DFT results

Within SCAN, C15 SmRh2 is found to have a unit-cell volume of 424.6 Å³ and a number of atoms in the cell of 24.
Within r2SCAN+rVV10, triclinic B4O5S (space group P-1) is found to have a unit-cell volume (Z = 2) of 252.0 Å³ and a volume per atom of 12.60 Å³.
Pd was studied in DFT (LDA), where its volume of the conventional unit cell (4 atoms) equals 56.39 Å³.
Within SevenNet-l3i5 (machine-learned potential), hexagonal Zr3Al3C5 (space group P63/mmc) is found to have a volume of the unit cell of 271.5 Å³ and a number of formula units Z of 2.
monoclinic MgZn3O4 (space group Cm) was studied in DFT-r2SCAN, where its volume of the conventional unit cell equals 189.0 Å³ and its number of formula units Z equals 2.
Ta2Zr (space group C2/m) was studied in DFT-r2SCAN, where its conventional cell volume (Z = 2) equals 118.5 Å³ and its volume per atom equals 19.75 Å³.
hexagonal ZnS was studied in revPBE+D3(BJ), where its unit-cell volume (Z = 2) equals 78.88 Å³.
monoclinic LiP2VS6 (space group P2/c) was studied in rev-vdW-DF2 (remark: not the ground state), where its unit-cell volume equals 388.8 Å³, its number of atoms in the cell equals 20 and its volume per atom equals 19.44 Å³.
Within r2SCAN+SOC, AgCu2Sn (space group I-4m2) is found to have a unit cell volume (8 atoms) of 125.2 Å³.
Within MACE-MPA-0 (machine-learned potential), orthorhombic Ba4BiSb (space group Cmcm) is found to have a unit cell volume (Z = 4) of 1071 Å³.
Within DFT-r2SCAN, hexagonal Zr2NTe (space group P63/mmc) is found to have a unit cell volume (8 atoms) of 141.8 Å³ and a volume per atom of 17.73 Å³.
hexagonal Ti2P (space group P-62m) was studied in PW91, where its volume of the conventional unit cell equals 134.1 Å³ and its number of formula units Z equals 3.
Within SevenNet-0 (machine-learned potential), orthorhombic Hf4Mn3Ir (space group Pmmm) is found to have a cell volume V of 128.1 Å³, a number of formula units Z of 1 and a volume per atom of 16.01 Å³.
Within DFT-r2SCAN, Mg2CdZn5O8 (space group Pm) is found to have a cell volume of 197.9 Å³, a number of formula units Z of 1 and a volume per atom of 12.37 Å³.
Within r2SCAN+U, monoclinic MnMoO4 (space group C2/m) is found to have a unit cell volume (48 atoms) of 643.2 Å³ and a volume per atom of 13.40 Å³.
trigonal LaYCu2O4 (space group P-3m1) was studied in DFT-HSE06, where its unit-cell volume equals 133.8 Å³, its number of atoms in the cell equals 8 and its volume per atom equals 16.73 Å³.
Within DFT-r2SCAN, monoclinic Cs5AgF (space group C2/c) is found to have a cell volume V (28 atoms) of 2274 Å³.
alpha-CsPbBr3 was studied in DFT-PBEsol, where its conventional cell volume equals 202.4 Å³ and its number of formula units Z equals 1.
tetragonal Be5NiTe6 (space group P42/mmc) was studied in DFT-r2SCAN, where its unit cell volume equals 546.0 Å³ and its number of formula units Z equals 2.
orthorhombic WRu2Ag (space group Cmcm) was studied in r2SCAN+SOC, where its unit cell volume equals 236.1 Å³ and its number of atoms in the cell equals 16.
Within DFT-PBEsol, trigonal AgGaSe2 (space group P3m1) is found to have a volume of the unit cell of 85.29 Å³, a number of atoms in the cell of 4 and a volume per atom of 21.32 Å³.
orthorhombic Sc2BiS (space group Pmmn) was studied in DFT-HSE06, where its volume of the conventional unit cell (8 atoms) equals 179.2 Å³.
Within WC, CsCl-type RuTi is found to have a cell volume (2 atoms) of 28.39 Å³.
Within SevenNet-0 (machine-learned potential), orthorhombic Cu3AsSe4 (space group Pmn21) is found to have a volume of the conventional unit cell (16 atoms) of 353.6 Å³ and a volume per atom of 22.10 Å³.
orthorhombic LaTaO4 (space group Cmmm) was studied in DFT-r2SCAN, where its cell volume equals 177.5 Å³ and its number of atoms in the cell equals 12.
orthorhombic AuCuS (space group Cmcm) was studied in DFT-r2SCAN, where its cell volume V equals 222.7 Å³ and its number of formula units Z equals 4.
Within r2SCAN+SOC, triclinic Bi2In2S5O (space group P1) is found to have a unit-cell volume of 235.1 Å³, a number of formula units Z of 1 and a volume per atom of 23.51 Å³.
Within DFT (LDA), tetragonal Zn3S2Te (space group I-4m2) is found to have a volume of the unit cell of 252.3 Å³ and a number of atoms in the cell of 12.
trigonal Mg2Sc2Sn2O9 (space group P3c1) was studied in DFT-HSE06, where its volume of the unit cell equals 339.0 Å³ and its number of atoms in the cell equals 30.
Within DFT-PBEsol, tetragonal Cs2AsOF5 (space group I4mm) is found to have a unit-cell volume of 364.2 Å³ and a number of atoms in the cell of 18.
monoclinic BaSrSc2Se6 (space group Cm) was studied in DFT-PBEsol, where its volume of the unit cell equals 560.4 Å³, its number of formula units Z equals 2 and its volume per atom equals 28.02 Å³.
trigonal PtAgBi2 (space group P-3m1) was studied in PET-MAD-S 1.6 (machine-learned potential), where its conventional cell volume (4 atoms) equals 98.51 Å³.